Simulation summary

| formula | symmetry | system | functional | magnetic moment per atom [μB/atom] |
|---|---|---|---|---|
| (11-20) L11 NiCu surface | - | 4.9 Å thin film | r2SCAN meta-GGA | 0.29 |
| ZrV | Pm-3m | - | r2SCAN meta-GGA | 1.36 |
| orthorhombic CaYbTe<sub>2</sub> | Pnma | - | GGA-PBE | 0.00 |
| Nb2NS2 | P-3m1 | - | DFT-LDA | 0.00 |
| BeF2 | P41212 | - | r2SCAN+rVV10 | 0.00 |
| trigonal Cs<sub>2</sub>LiScBr<sub>6</sub> | P-3m1 | - | r2SCAN+rVV10 | 0.00 |
| monoclinic NaAgO<sub>2</sub> | P2<sub>1</sub>/c | - | r2SCAN meta-GGA | 0.00 |
| K2Be3SiAs4 | C222 | - | r2SCAN meta-GGA | 0.00 |
| monoclinic sodium beryllium phosphate | Pc | - | r2SCAN+rVV10 | 0.00 |
| ThCr2Si2-type BaRh<sub>2</sub>As<sub>2</sub> | - | - | r2SCAN meta-GGA | 0.00 |
| rhombohedral SrAc<sub>2</sub>O<sub>4</sub> | R3m | - | r2SCAN meta-GGA | 0.00 |
| cubic PdAl<sub>2</sub> | Fm-3m | - | GGA-PBEsol | 0.00 |